- AlBP2 (space group R3m), -0.8% uniaxial strain along [0001]: PBEsol minimum optical phonon frequency ω<sub>min</sub> at the Γ point (imaginary modes negative) 127.2 cm⁻¹
- tetragonal TaSiC<sub>2</sub> (space group P-4m2, #115): PET-OMAD-S (machine-learned potential) minimum optical phonon frequency ω<sub>min</sub> at the Γ point (imaginary modes negative) 96.77 cm⁻¹